First-principles data

AgAuI2 (P63/mmc) by PET-OMAD-S (machine-learned potential) => conventional cell volume 275.7 Å³, number of atoms in the cell 8
FeOCl (P2/c) by rev-vdW-DF2 => unit cell volume (6 atoms) 95.56 Å³